According to r²SCAN, Ti4In2ON (space group P-3m1, trigonal) has a V/N of 14.3 Å³/atom.
At the r2SCAN+rVV10 level, Mo3TiSe4Te4 (space group Pm, monoclinic) shows a V/N of 23.8 Å³/atom.